First-principles data

Tl₂Au₂UTe₄ (space group No. 12) / r2SCAN+rVV10 / field gradient Vzz (Tl) 5.30 ×10²¹ V/m² / field gradient's asymmetry (Tl) 0.29
C₈H₁₀N₄Se₂ (space group No. 15) / r2SCAN+rVV10 / field gradient Vzz (Se) -64.4 ×10²¹ V/m² / field gradient's asymmetry (Se) 0.41
TlNpF₅ (space group No. 71) / r2SCAN+U / field gradient Vzz (Tl) 6.80 ×10²¹ V/m² / field gradient's asymmetry (Tl) 0.52
NaSnVO5 (space group C2/c) / r2SCAN meta-GGA / field gradient Vzz (V) -2.23 ×10²¹ V/m² / field gradient's asymmetry (V) 0.83 / quadrupole coupling size (V) 2.80 MHz / highest NQR line (V) 0.557 MHz
La₂Ir₄ZnSi₃ (space group No. 115) / r2SCAN meta-GGA / field gradient Vzz (La) -5.61 ×10²¹ V/m² / field gradient's asymmetry (La) 0.63 / quadrupole coupling size (La) 28.0 MHz / highest NQR line (La) 5.74 MHz / field gradient Vzz (Zn) 1.73 ×10²¹ V/m² / field gradient's asymmetry (Zn) 0.00
MoIrPt (space group Imm2) / r2SCAN meta-GGA / field gradient Vzz (Mo) -2.79 ×10²¹ V/m² / quadrupole coupling size (Mo) 1.48 MHz / highest NQR line (Mo) 0.441 MHz
Bi₂ZnTiO₆ (space group No. 8) / r2SCAN+rVV10 / field gradient Vzz (Zn) 1.91 ×10²¹ V/m² / field gradient's asymmetry (Zn) 0.71 / quadrupole coupling size (Zn) 5.63 MHz / highest NQR line (Zn) 1.56 MHz / field gradient Vzz (Ti) 0.87 ×10²¹ V/m² / field gradient's asymmetry (Ti) 0.84
Mg₄Zn (space group No. 87) / r2SCAN meta-GGA / field gradient Vzz (Mg) 0.20 ×10²¹ V/m² / field gradient's asymmetry (Mg) 0.77 / quadrupole coupling size (Mg) 0.946 MHz / highest NQR line (Mg) 0.260 MHz / field gradient Vzz (Zn) 0.11 ×10²¹ V/m² / field gradient's asymmetry (Zn) 0.00